BiCu2O4 (space group I41/a) by r2SCAN -> mean phonon frequency (Bi) 92 cm-1, mean phonon frequency (Cu) 245 cm-1, mean phonon frequency (O) 400 cm-1